First-principles data

Formula & Symmetry & Case & Method & Remark & Result & measured \\
\hline
VTaCTe$_{2}$ & P3m1, no. 156 & - & HSE06+D3(BJ) & without LO-TO splitting & maximum zone-center phonon frequency (no LO-TO splitting) 605 cm^-1 & - \\
CsZnTiCl$_{6}$ & C2, no. 5 & - & r²SCAN+U+rVV10 & - & formation energy -1.81 eV per atom & - \\
BaInCl$_{3}$ & P2$_{1}$/m, no. 11 & - & r²SCAN+rVV10 & - & electron band mass 1.90 m0 & - \\
Cs3Sr2USe6 & C2/m, no. 12 & - & r²SCAN+rVV10 & - & total magnetic moment per atom 0.00 μB per atom & - \\
MoCrRh$_{4}$ & Amm2, no. 38 & - & r²SCAN & - & volume dependence of the magnetic moment, ∂ln m/∂ln V 1.95; hydrostatic bulk modulus 247 GPa & - \\
CmP$_{5}$ & P2$_{1}$/m, no. 11 & - & r²SCAN & - & m*$_{DOS}$ (electrons) 1.1 m0; N$_{c}$ at room temperature 2.9e+19 cm^-3; energy offset of the next same-spin conduction band 0.63 eV; effective mass (holes) 0.99 m0; m$_{h}$* (DOS) 1.6 m0; hole effective density of states (Nv) at room temperature 4.9e+19 cm^-3 & - \\
Mg$_{2}$PbSnTe$_{4}$ & P2/m, no. 10 & - & PBEsol & - & volume 29.2 Å³/atom & - \\
SrCd$_{3}$O$_{4}$ & R-3m, no. 166 & - & HSE06 & - & calculated minimum direct band gap 1.91 eV; ρ 7.30 g/cm3; decomposition energy (negative if stable) 25 meV per atom & - \\
LuMnO3 & Pnma & at 600 K & r²SCAN+U & - & lattice thermal conductivity 2.5 W/mK; κ$_{L}$ (isotopically pure) 2.5 W/mK; lattice contribution to the thermal conductivity with 100 nm grains 2.2 W/mK; phonon thermal diffusivity D$_{ph}$ 0.71 mm²/s; constant-volume volumetric heat capacity ρc_v 3.52 MJ/(m³ K); heat-capacity-weighted anharmonic phonon linewidth as a percentage of frequency 4.9 & - \\
FeV2S4 & C2/m & - & r²SCAN & - & minimal coincident interface area with diamond(001) within 2% mismatch 139 Å²; epitaxial strain on diamond(001) (best simple lattice match) 15.7 % & - \\
spinel CdCr$_{2}$S$_{4}$ & Fd-3m, no. 227 & - & r²SCAN and HSE06 & - & strongest infrared line wavenumber 312 cm^-1; integrated IR intensity (strongest peak) 1392 km/mol; total IR intensity 1943 km/mol; highest polar LO phonon frequency 384 cm^-1 & - \\
B3 AlP & - & +2.4% uniaxial strain along [111] & PBEsol & - & lowest zone-center optical phonon frequency (negative if imaginary) 421.3 cm^-1; ⟨ε$_{∞}$⟩ 8.365; long-wavelength index of refraction (isotropic average) 2.892; refractive index difference n$_{e}$ − n$_{o}$ 0.034 & unstrained AlP (cubic, F-43m): electronic permittivity = 7.4; unstrained AlP (zincblende, F-43m): refractive index = 3 (300 K) \\